Computed values

AuSn4Sb2 [C2/m] by PET-OMAD-S (machine-learned potential) → cell volume 391.2 Å³, number of formula units Z 2
PbCd4SSe4 [R3m] by GGA-PBEsol → conventional cell volume (hexagonal axes, Z = 3) 686.7 Å³, volume per atom 22.89 Å³
BaNd2ZnO5 [I4/mcm] by GGA-PBE → cell volume (Z = 4) 542.2 Å³
vacancy-ordered double perovskite Cs2SnCl6 [Fm-3m] by PET-MAD-S 1.6 (machine-learned potential) → unit-cell volume 1148 Å³, number of formula units Z 4
CaAl2Se4 [Cccm] by r²SCAN → unit cell volume 711.8 Å³, number of formula units Z 4
Bi2SeSCl2 [Pmc2_1] by vdW-DF-C09 (remark: doubtful: it relaxed to a cell whose proportions differ from the given one's by over 8%) → unit cell volume (Z = 2) 313.9 Å³, volume per atom 26.16 Å³
ordered Mg0.25Hg0.75Se0.75Te0.25 [Pmm2] by GGA-PBEsol → unit cell volume (8 atoms) 189.2 Å³
RbSrCl3 [Pnma] by r2SCAN+rVV10 → conventional cell volume 600.8 Å³, number of formula units Z 4, volume per atom 30.04 Å³
ordered Hf0.5Zr0.5Sb0.5As0.5 [P-6m2] by mBEEF → unit cell volume (8 atoms) 170.8 Å³
ordered Ba0.25Sr0.75Te [Cmmm] by r²SCAN → unit-cell volume (16 atoms) 628.6 Å³, volume per atom 39.29 Å³
SrHgPBr [Pmm2] by r2SCAN+D3(BJ)-ATM → unit cell volume 120.2 Å³, number of formula units Z 1
Ru2CuSn [Fm-3m] by r²SCAN → unit cell volume 234.4 Å³, number of atoms in the cell 16
NiCoMnMo4B7N7Se2S6Cl6 [P3] by r2SCAN+rVV10 → cell volume V (35 atoms) 575.8 Å³
ZnBe(SeCN)4 [P2_1] by r²SCAN → unit-cell volume 645.4 Å³, number of formula units Z 2
WIn2SbO8 [Cmmm] by SevenNet-0 (machine-learned potential) → cell volume (Z = 2) 305.6 Å³
Hf3Ti3Ni4Zn2 [I4/mmm] by r²SCAN → unit cell volume 364.9 Å³, number of formula units Z 2